Calculated properties

compound	symmetry	case	theory	remark	result	experimental value
antifluorite K2O	-	-	BEEF-vdW, with its ensemble's spread	-	heat of formation -1.1 eV/atom	formation enthalpy -363 kJ/mol (cubic)
SnP (tin phosphide)	P4/mmm, tetragonal	-	r2SCAN meta-GGA	-	maximum ρλ over the transport axes 38.8 ×10⁻¹⁶ Ω m²	-
rutile MgF2	P4_2/mnm, tetragonal	S replacing F (S_{F}), optimal growth conditions for forming the defect	r2SCAN with HSE06 band edges	further charges may be stable	E_f(q = +3, EF = E_VBM) -4.96 eV; E_f(q = +1, EF = E_VBM) 0.33 eV; E_f(q = 0, EF = E_VBM) 3.16 eV; E_f(q = -1, EF = E_VBM) 8.86 eV	-
BiGeF7	P2_1, monoclinic	-	r2SCAN shifted to the HSE06 gap+SOC	-	direct optical absorption onset E_onset at 1 μm⁻¹ 5.59 eV; calculated absorption onset relative to the band gap 0.20 eV; direct optical absorption onset E_onset at 10 μm⁻¹ 5.81 eV; α_direct at λ = 589 nm 0.00 per μm; ideal PCE at 0.5 μm absorber thickness (direct transitions only) 0.0 %	-
RbK2ZnCl5 (rubidium potassium zinc chloride)	I4/mcm, tetragonal	-	r2SCAN+rVV10	-	electric field gradient Vzz at Rb -2.15 ×10²¹ V/m²; rubidium electric field gradient (EFG) asymmetry parameter 0.00; Rb quadrupolar coupling constant CQ (absolute value) 6.93 MHz; Rb NQR frequency ν_NQR (highest line) 3.47 MHz; electric field gradient Vzz at K -1.70 ×10²¹ V/m²; potassium electric field gradient (EFG) asymmetry parameter 0.05	-
BSeF	R3m, rhombohedral	-	r2SCAN+rVV10	-	m*_DOS (electrons) 3.0 mₑ; effective conduction band density of states (300 K) 1.3e+20 per cm³; splitting between the lowest and second-lowest conduction bands 1.41 eV; mh* 0.54 mₑ; effective hole mass for density of states calculations 2.2 mₑ; valence band effective density of states Nv at 300 K 8.1e+19 per cm³	-
Ba-Ca-In-Al compound Ba2Ca3InAl5	P-6m2, hexagonal	-	r2SCAN meta-GGA	-	reflectance at 450 nm 50 %; reflectance at 550 nm 53 %; reflectance at 633 nm 50 %; reflectance at 650 nm 49 %	-
Y3Sb (yttrium antimonide)	P4_2/n, tetragonal	-	r2SCAN+rVV10	-	n(Y 4d) per atom summed over filled states 2.1; normalized first moment of the occupied Y 4d projected density of states about EF -1.38 eV; n(Sb 5s) per atom summed over filled states 1.5; normalized first moment of the occupied Sb 5s projected density of states about EF -9.95 eV; n(Sb 5p) per atom summed over filled states 3.8; normalized first moment of the occupied Sb 5p projected density of states about EF -3.29 eV	-
Rh5PdAl6	Immm	-	r2SCAN meta-GGA	elastically unstable	C11 337 GPa; C12 168 GPa; C13 102 GPa; C22 295 GPa; C23 170 GPa; C33 331 GPa	-
Co-Pd-Pt compound Co2PdPt4	I4mm, tetragonal	same cell size and shape as Co2PdNi4	r2SCAN meta-GGA	-	magnetization M 0.7 μ_B/atom	-
Ge2SeTe	Pmn2_1, orthorhombic	-	HSE06 hybrid DFT	doubtful: it includes the strain energy of another functional's geometry	heat of formation -0.1 eV/atom	-
K2AlF5 (potassium aluminum fluoride)	P4/mmm, tetragonal	-	r2SCAN shifted to the HSE06 gap	-	no(589 nm) 1.35; real part of the refractive index for E ∥ c at 589 nm 1.36	-
SrLa2TiO6 (strontium lanthanum titanium oxide)	R-3, rhombohedral	-	r2SCAN meta-GGA	-	calculated direct gap Eg,dir 3.713 eV	-
Mg4Sn3S7 (magnesium tin sulfide)	Imm2, orthorhombic	at 2 GPa	TM	doubtful: the gap is so narrow that the bands may be crossed or inverted	calculated direct gap Eg,dir 0.584 eV	-
Sr4PbS5	I4/mmm	-	DFT (PBEsol)	-	harmonic mean of the directional hole effective masses 0.226 mₑ	-
Cu4SiP8	I4_1/a, tetragonal	-	r2SCAN meta-GGA	-	Cu RMS displacement per axis at 0 K 0.049 Å; Si RMS displacement per axis at 0 K 0.047 Å; P RMS displacement per axis at 0 K 0.047 Å	-
Ta3NiC (tantalum nickel carbide)	Cmcm, orthorhombic	-	r2SCAN meta-GGA	-	volume-normalized absorption cross section of a small nanosphere in water (400–700 nm) 14 μm²/μm³; volume-normalized absorption cross section of a small nanosphere in water (700–1350 nm) 4.5 μm²/μm³	-
Mg2Ni3As	R-3m	-	vdW-DF2	-	cell volume per atom 15 Å³/atom	-
Tl2VF6 (thallium vanadium fluoride)	Immm, orthorhombic	-	r2SCAN+U	elastically unstable	mass density 6.15 g/cc	-
C4H6O7Sr	P21	-	r2SCAN+rVV10	-	effective mass of electrons at an angle of 4° to the crystallographic c axis 6.0 mₑ; electron effective mass along b 7.9 mₑ; effective electron mass at 4° to the a* axis 12 mₑ	-
NH4ReCl6	C2/c, monoclinic	-	r2SCAN+rVV10	-	Re quadrupolar coupling constant CQ (absolute value) 503 MHz; Re NQR frequency ν_NQR (highest line) 137 MHz	-
Mo-Al compound MoAl3	P6_3/mmc, hexagonal	-	DFT (PBEsol)	-	heat of formation -0.1 eV/atom	-
non-crystalline Y40O60	-	F replacing O (F_{O}), averaged over sites, EF = E_VBM, relative to F2 and O2 molecules	HSE06 hybrid DFT	this method failed its lab check; a learned potential made the glass; the carrier often lies away from the defect	formation energy for q = 0 0.62 eV; formation energy for q = -1 5.32 eV	-
Li4FeVTe2O12	P1	-	HSE06 hybrid DFT	-	calculated SOC-corrected band gap 2.73 eV	-
YWN3 (yttrium tungsten nitride)	Pm, monoclinic	absolute temperature 300 K	r2SCAN meta-GGA	-	a-axis lattice thermal conductivity 14 W/(m·K); lattice thermal conductivity along the b axis 25 W/(m·K); LTC along the c-axis 15 W/(m·K)	-
Fd-3m La2Sn2O7 (100) on F-43m AlP (100)	-	-	r2SCAN+rVV10	-	minimum atom–atom distance between film and substrate 1.81 Å	-
Sr-Pd-Cu-In compound Sr2PdCuIn4	Amm2, orthorhombic	-	r2SCAN meta-GGA	-	energy width ΔE of the hyperbolic window 0.00 eV; average interband dielectric loss factor ε″ over the 800–2500 nm band 33	-
KLi3Pa2S6 (potassium lithium protactinium sulfide)	C2/m, monoclinic	-	r2SCAN meta-GGA	-	valence band effective density of states Nv at 300 K 1.1e+21 per cm³; energy offset ΔE to the next same-spin valence band 0.01 eV; energy separation between the spin-up and spin-down valence-band maxima 1.93 eV	-
Ti-Fe-Pd compound Ti4Fe3Pd	P4/mmm, tetragonal	-	r2SCAN meta-GGA	-	magnetization 0.15 T; degree of spin polarisation at the Fermi energy -4 %	-
BaLa2MnS5	I4/mcm	-	r2SCAN and HSE06	-	frequency of the most intense IR-active phonon 126 1/cm; integrated intensity of the strongest infrared absorption band 944 km/mol; total integrated IR intensity 4436 km/mol; highest polar LO phonon frequency 402 1/cm	-
Cs2FeVS4 (cesium iron vanadium sulfide)	Fddd, orthorhombic	-	r2SCAN+rVV10	-	average Cs Bader charge 0.83 e; average Fe Bader charge 0.94 e; average V Bader charge 1.50 e; average S Bader charge -1.02 e	-
Au3NbTe4 (gold niobium telluride)	P-43m, cubic	absolute temperature 300 K	r2SCAN+rVV10	-	third-order anharmonic force in classically sampled thermal configurations as a percent of the harmonic force 22; 100 × τ_4ph⁻¹/τ_total⁻¹ for heat-carrying modes 21; percentage contribution of tunneling to thermal conductivity 2	-